DFT results

DFT (PBEsol) gives HfRuMoN3 (No. 107) a unit cell volume of 127.6 Å³ and a number of formula units Z of 2.
PET-MAD-S 1.6 (machine-learned potential) gives Ti6RuAlC4 (No. 187) a unit cell volume (Z = 1) of 147.5 Å³.
DFT-LDA predicts that ordered Cd0.2Hg0.8Te (No. 82) has a unit cell volume of 652.4 Å³ and a number of atoms in the cell of 20.
r²SCAN+rVV10 predicts that La2AuAl7 (P4mm) has a unit cell volume (Z = 1) of 208.4 Å³.
DFT (r2SCAN) gives NbAs (No. 129) a unit cell volume of 69.96 Å³, a number of atoms in the cell of 4 and a volume per atom of 17.49 Å³.
r²SCAN+rVV10 gives CuTe2I (No. 14) a unit cell volume of 501.6 Å³ and a number of formula units Z of 4.
DFT (r2SCAN) predicts that Pt2Pd2Mg (No. 71) has a unit cell volume of 152.1 Å³, a number of atoms in the cell of 10 and a volume per atom of 15.21 Å³.
DFT (r2SCAN) predicts that BaZrN2 (No. 129) has a unit cell volume of 146.2 Å³, a number of formula units Z of 2 and a volume per atom of 18.27 Å³.
DFT (PBEsol) predicts that Hf5ZrGa3N3 (No. 8) has a unit cell volume of 366.5 Å³, a number of atoms in the cell of 24 and a volume per atom of 15.27 Å³.
DFT (PBEsol) gives RhCo (Pm-3m) a unit cell volume (Z = 1) of 24.95 Å³.
DFT (r2SCAN) predicts that NiCu3 (Pmmm) has a unit cell volume of 44.52 Å³, a number of formula units Z of 1 and a volume per atom of 11.13 Å³.
revTPSS gives gamma-TiAl a unit cell volume (2 atoms) of 31.75 Å³.
DFT (PBEsol) gives Pb4S3Se (R-3m) a unit cell volume (hexagonal axes) of 630.7 Å³, a number of formula units Z of 3 and a volume per atom of 26.28 Å³.
GFN1-xTB (tight binding) gives Ti4CN3 (No. 221) a unit cell volume (Z = 1) of 74.99 Å³.
DFT (r2SCAN) gives Sn2Si (No. 74) a unit cell volume of 355.4 Å³ and a number of formula units Z of 4.
DFT (PBEsol) gives Cu2CdSiS4 (No. 39) a unit cell volume of 606.3 Å³ and a number of formula units Z of 4.